Crystal & Space group & Theory & Remark & Result \\
\hline
rhombohedral CsWBr6 & #148 & r2SCAN+rVV10 & - & total spin moment per formula unit 0.00 μB \\
hexagonal ReMo3S8 & #187 & PBE+D3(BJ) & - & magnetic moment per formula unit 0.24 μB \\
monoclinic MnCoFe2 & #12 & DFT (r2SCAN) & another spin order may be lower & total spin moment 10.06 μB per formula unit \\
cubic Ce3GaN & #221 & AM05 & - & net magnetic moment 1.7 μB/formula unit \\
tetragonal MnPt6In & #123 & WC & - & magnetic moment per formula unit 4.08 μB \\
tetragonal Eu2Pd2Sn & #127 & PBE+U & another spin order may be lower & total moment μ_tot 14.24 μB per formula unit \\
Zr12Sn2RuO28(AsO4) & I-42m & DFT (r2SCAN) & - & magnetic moment per formula unit 0.00 μB \\
rhombohedral Ta2Se2S & #160 & r2SCAN+rVV10 & - & magnetic moment 0.00 μB per formula unit \\
orthorhombic ScIrB2 & #62 & DFT (r2SCAN) & - & magnetic moment 0.00 μB per formula unit \\
monoclinic AgCuO2 & #14 & DFT (r2SCAN) & - & total spin moment 0.00 μB per formula unit \\
orthorhombic LaGaSe3 & #62 & DFT (r2SCAN) & - & net moment m per formula unit 0.00 μ_B \\
monoclinic NiRuOF6 & #8 & r2SCAN+U & the magnetic order is undecided & magnetic moment 1.00 μB/formula unit \\
tetragonal Ba2ZrS4 & #139 & DFT (r2SCAN) & - & net moment m per formula unit 0.00 μ_B \\
AgCoSn & I4/mmm & DFT-PBE & another spin order may be lower & net moment per formula unit 0.50 μB \\
trigonal Ti2ReMoS8 & #156 & PBE+D3(BJ) & - & total moment μ_tot 0.35 μB per formula unit \\
Ni4Al3Si & R3 & DFT (r2SCAN) & - & total magnetic moment 0.00 μB per formula unit \\
monoclinic Ti2(PO4)2(SO4) & #7 & r2SCAN+rVV10 & - & total magnetic moment 0.00 μB per formula unit \\
tetragonal Co3Si & #139 & r2SCAN-L & another spin order may be lower & total spin moment per formula unit 2.90 μB \\
triclinic Rb2SrPuBr8 & #2 & r2SCAN+U & - & total spin moment per formula unit 4.00 μB \\
Tl3CrWCl9 & R3m & DFT (r2SCAN) & - & total magnetic moment 6.00 μB per formula unit \\
tetragonal NpPd2Ge2 & #139 & HISS & other calculations of this phase find no net moment & magnetic moment 4.25 μB/formula unit \\
orthorhombic SrLaVO4 & #65 & DFT-PBEsol & another spin order may be lower & net magnetic moment 1.85 μB/formula unit \\
orthorhombic MgRe2N4 & #35 & DFT (r2SCAN) & - & magnetic moment 0.00 μB/formula unit \\
monoclinic GdCd4O(BO3)3 & #8 & DFT (r2SCAN) & - & net moment per formula unit 0.00 μB \\
hexagonal Re3Se2Te4 & #187 & rVV10 & another spin order may be lower & magnetic moment 1.73 μB/formula unit \\
cubic MgCr5S8 & #216 & HSEsol & another spin order may be lower & total spin moment 16.00 μB per formula unit \\
Zr5Bi3 & P63/mcm & DFT-PBE & - & total spin moment 0.00 μB/formula unit \\
BaSn(PO4)2 & C2/m & DFT (r2SCAN) & - & total spin moment 0.00 μB/formula unit \\
orthorhombic NaSn3Se4 & #65 & r2SCAN+rVV10 & - & magnetic moment 0.00 μB/formula unit \\
CaN & C2/m & DFT (r2SCAN) & - & total moment μ_tot 0.00 μB per formula unit \\
BaBiO2I & C2/m & r2SCAN+rVV10 & - & total moment μ_tot 0.00 μB per formula unit \\
trigonal BaTaNbO6 & #149 & DFT-PBE & - & net moment 0.00 μB/formula unit \\